First-principles data

formula  symmetry  functional  mass per unit volume [g/cc]  E_coh [eV atom⁻¹]
YInF6  P-6, no. 174  r2SCAN+rVV10  5.32  5.19